At the DFT-PBEsol level, In1 Ni1 Zr2 (space group P4/mmm) (remark: doubtful) shows a density of states within about 0.2 eV of the Fermi level of 1.021 states/eV per atom.
According to DFT-r2SCAN, Er1 Ge1 Ti1(101) surface (space group P4/nmm) (terminated by Ti over 2 Ge) has a work function of 3.65 eV.
According to r2SCAN+rVV10, C14H12Fe2N2O6 (space group P21/c) has a field gradient Vzz (N) of 6.53 ×10²¹ V/m², a field gradient's asymmetry (N) of 0.59, a quadrupole coupling size (N) of 3.23 MHz, a highest NQR line (N) of 2.90 MHz, a field gradient Vzz (Fe) of 11.2 ×10²¹ V/m² and a field gradient's asymmetry (Fe) of 0.38.
At the DFT-r2SCAN level, Ga2 Th1 (space group I41/amd) shows an interband ε2 (3 eV) of 16 and an interband ε2 (5 eV) of 9.4.
At the DFT-r2SCAN level, Mn1 Sn2 (space group I4/mcm) (+1.2% biaxial strain in the (110) plane) shows a net moment of 1.16 μB per atom.
According to r2SCAN+rVV10, Li2 Sb2 Th1 (space group P-3m1) has a volume of 26.8 Å³ per atom.
According to DFT-r2SCAN, Ca1 F12 Hg4 (space group I4/mmm) has a mean Bader basin volume (Ca) of 11.6 Å³, a mean Bader basin volume (Hg) of 17.5 Å³ and a mean Bader basin volume (F) of 15.5 Å³.
According to DFT-PBEsol, Ag4 Ga1 Zn2 (space group Cmmm) has a bulk modulus of 100 GPa.